DFT results

CuScHfSe₄ in Imma, No. 74, V_Hf center, optimal growth conditions for forming the defect | r2SCAN with HSE06 band edges | energy of defect formation with the Fermi level at the gap centre: 2.84 eV
HgTe in P3₂21, No. 154, In_Hg center, optimal growth conditions for forming the defect | r2SCAN+rVV10 with HSE06 band edges (remark: further charges may be stable) | energy of defect formation with the Fermi level at the gap centre: 0.40 eV
RbCdCl₃ in Pnma, No. 62, V_Cd center, optimal growth conditions for forming the defect | r2SCAN+rVV10 with HSE06 band edges | energy of defect formation with the Fermi level at the gap centre: 1.58 eV
Sr₂GaSiP in P2₁/m, No. 11, Hᵢ center, optimal growth conditions for forming the defect | r2SCAN+rVV10 with HSE06 band edges | energy of defect formation with the Fermi level at the gap centre: 0.89 eV
antiperovskite Ca₃BiN, C_Bi center, optimal growth conditions for forming the defect | r2SCAN with HSE06 band edges | energy of defect formation with the Fermi level at the gap centre: 3.22 eV
La₂GaN₃ in C2/c, No. 15, V_La center, 8f position, fractional coordinates 0.24, 0.21, 0.85, with the compound's decomposition products as reservoirs | r2SCAN with HSE06 band edges | energy of defect formation with the Fermi level at the gap centre: 3.79 eV
CaTa₂O(P₄O₁₃)(P₂O₇) in C2/m, No. 12, F_O center, 4i site at (0.28, 0, 0.46), under the growth conditions most favorable for the defect | r2SCAN with HSE06 band edges (remark: further charges may be stable; Its formation energy is below zero at every Fermi level, so either the crystal takes up this defect in bulk, or a competing phase that would limit it isn't listed) | energy of defect formation with the Fermi level at the gap centre: -1.52 eV
Zn₇P₁₀ in Fdd2, No. 43, V_P center, 16b lattice site, (x, y, z) = (0.04, 0.44, 0.86), growth limit where this defect forms most easily | r2SCAN with HSE06 band edges (remark: further charges may be stable) | energy of defect formation with the Fermi level at the gap centre: 1.43 eV
SrCa₄O₅ in C2/m, No. 12, N_O center, 2c site (0, 0, 0.5), most favorable growth conditions for this defect | r2SCAN with HSE06 band edges | energy of defect formation with the Fermi level at the gap centre: 1.02 eV
SrSeO₄ in P2₁/c, No. 14, Hᵢ center, chemical potentials set by the host's decomposition products | r2SCAN with HSE06 band edges | energy of defect formation with the Fermi level at the gap centre: 1.14 eV
Cs₂Ba₃Cu₂Sb₂S₁₀ in C2/m, No. 12, P_S center, Wyckoff position 8j (0.06, 0.14, 0.74), chemical potential limit giving the lowest defect formation energy | r2SCAN+rVV10 with HSE06 band edges | energy of defect formation with the Fermi level at the gap centre: 2.18 eV
BaCa2MgSi2O8 in P-3, N on O's site, site 6g at 0.12 0.35 0.68, in the growth that favours it most | r2SCAN with HSE06 band edges | energy of defect formation with the Fermi level at the gap centre: 1.42 eV
cassiterite (SnO₂), Ge_Sn center, optimal growth conditions for forming the defect | r2SCAN with HSE06 band edges | energy of defect formation with the Fermi level at the gap centre: 0.42 eV
MgZrN₂ in R-3m, No. 166, Mgᵢ center, optimal growth conditions for forming the defect | r2SCAN with HSE06 band edges (remark: further charges may be stable) | energy of defect formation with the Fermi level at the gap centre: 2.20 eV
Lu₂SiO₅ in P2₁/c, No. 14, V_O center, site 4e, (x, y, z) = (0.4, 0.7, 0.5), μ limit with the lowest defect E_form | r2SCAN with HSE06 band edges (remark: further charges may be stable) | energy of defect formation with the Fermi level at the gap centre: 0.91 eV
aragonite CaCO₃ in Pnma, No. 62, Pr_Ca center, optimal growth conditions for forming the defect | r2SCAN with HSE06 band edges (remark: further charges may be stable) | energy of defect formation with the Fermi level at the gap centre: 0.06 eV
MgGa2SiAs4 in I-42m, C on As's site, in the growth that favours it most | r2SCAN with HSE06 band edges (remark: further charges may be stable) | energy of defect formation with the Fermi level at the gap centre: 2.48 eV
AgIn₃P₂Se₂ in P-4m2, No. 115, P_Se center, optimal growth conditions for forming the defect | r2SCAN+rVV10 with HSE06 band edges | energy of defect formation with the Fermi level at the gap centre: 1.00 eV
Mg₃Al₂Si₃O₁₂ in Ia-3d, No. 230, Al_Si center, optimal growth conditions for forming the defect | r2SCAN with HSE06 band edges (remark: further charges may be stable) | energy of defect formation with the Fermi level at the gap centre: 0.04 eV
CuMgInTe3 in Cm, N on Te's site, site 2a at 0.84 0 0.6, in the growth that favours it most | r2SCAN+rVV10 with HSE06 band edges | energy of defect formation with the Fermi level at the gap centre: 2.01 eV
Os2Si3 in Pbcn, Ge on Si's site, site 8d at 0.13 0.4 0.4, in the growth that favours it most | r2SCAN with HSE06 band edges | energy of defect formation with the Fermi level at the gap centre: -0.10 eV
Mg₂VN₃ in Cmc2₁, No. 36, Hᵢ center, optimal growth conditions for forming the defect | r2SCAN with HSE06 band edges | energy of defect formation with the Fermi level at the gap centre: 0.82 eV
SrCa₂O₃ in P-3m1, No. 164, V_O center, 1b lattice site, (x, y, z) = (0, 0, 0.5), growth limit where this defect forms most easily | r2SCAN with HSE06 band edges (remark: further charges may be stable) | energy of defect formation with the Fermi level at the gap centre: -0.21 eV
La₂O₂(O₂) in C2/m, No. 12, N_O center, Wyckoff position 4i (0.43, 0, 0.57), chemical potentials set by the decomposition products | r2SCAN with HSE06 band edges | energy of defect formation with the Fermi level at the gap centre: 3.39 eV